formula; system; functional; remark; ε(2+/1+) − Ev [eV]; Ec − ε(2+/1+) [eV]; ε(1+/0) − Ev [eV]; Ec − ε(1+/0) [eV]; ε(0/1−) − Ev [eV]; Ec − ε(0/1−) [eV]
pyrite platinum pernitride; platinum monovacancy; r2SCAN with HSE06 band edges; further charges may be stable; 0.52; 1.93; 0.81; 1.64; 1.06; 1.39